tapiolite-(Mn) (MnTa2O6) / r2SCAN+U / vibrational entropy at 50 K 13.5 J/(mol K) / vibrational entropy at 100 K 46.8 J/(mol K) / vibrational entropy at 200 K 118.8 J/(mol K) / vibrational entropy at 298 K 180.9 J/(mol K) / vibrational entropy at 600 K 315.0 J/(mol K) / vibrational entropy at 1000 K 424.8 J/(mol K)
calcite LuBO3 [R-3c] / r2SCAN / vibrational entropy at 50 K 7.0 J/(mol K) / vibrational entropy at 100 K 24.5 J/(mol K) / vibrational entropy at 200 K 59.0 J/(mol K) / vibrational entropy at 298 K 88.0 J/(mol K) / vibrational entropy at 600 K 154.0 J/(mol K) / vibrational entropy at 1000 K 211.5 J/(mol K)
KLaGeS4 [P21] / r2SCAN+rVV10 / vibrational entropy at 50 K 30.8 J/(mol K) / vibrational entropy at 100 K 85.4 J/(mol K) / vibrational entropy at 200 K 172.9 J/(mol K) / vibrational entropy at 298 K 233.8 J/(mol K) / vibrational entropy at 600 K 350.0 J/(mol K) / vibrational entropy at 1000 K 438.2 J/(mol K)
Ca3Cr2O7 [Cmc2_1] / r2SCAN+U / vibrational entropy at 50 K 8 J/(mol K) / vibrational entropy at 100 K 46 J/(mol K) / vibrational entropy at 200 K 140 J/(mol K) / vibrational entropy at 298 K 223 J/(mol K) / vibrational entropy at 600 K 406 J/(mol K) / vibrational entropy at 1000 K 552 J/(mol K)
BaSbF7 [P-1] / r2SCAN / vibrational entropy at 50 K 32.4 J/(mol K) / vibrational entropy at 100 K 87.3 J/(mol K) / vibrational entropy at 200 K 180.0 J/(mol K) / vibrational entropy at 298 K 250.2 J/(mol K) / vibrational entropy at 600 K 391.5 J/(mol K) / vibrational entropy at 1000 K 502.2 J/(mol K)
Ti6CO2 [P-31m] / r2SCAN / vibrational entropy at 50 K 5.4 J/(mol K) / vibrational entropy at 100 K 35.1 J/(mol K) / vibrational entropy at 200 K 113.4 J/(mol K) / vibrational entropy at 298 K 179.1 J/(mol K) / vibrational entropy at 600 K 318.6 J/(mol K) / vibrational entropy at 1000 K 429.3 J/(mol K)
W2Ga5 [P4/mbm] / r2SCAN / vibrational entropy at 50 K 25.2 J/(mol K) / vibrational entropy at 100 K 86.1 J/(mol K) / vibrational entropy at 200 K 184.1 J/(mol K) / vibrational entropy at 298 K 248.5 J/(mol K) / vibrational entropy at 600 K 367.5 J/(mol K) / vibrational entropy at 1000 K 455.7 J/(mol K)
La2Ti2O7 [C2/m] / r2SCAN / vibrational entropy at 50 K 24 J/(mol K) / vibrational entropy at 100 K 74 J/(mol K) / vibrational entropy at 200 K 172 J/(mol K) / vibrational entropy at 298 K 250 J/(mol K) / vibrational entropy at 600 K 416 J/(mol K) / vibrational entropy at 1000 K 549 J/(mol K)